compound  symmetry  method  calculated E_g^SOC [eV]
Hf4NiGa  P4/mcc  r²SCAN  0.00
KTe6  C2/c  r2SCAN+rVV10  0.00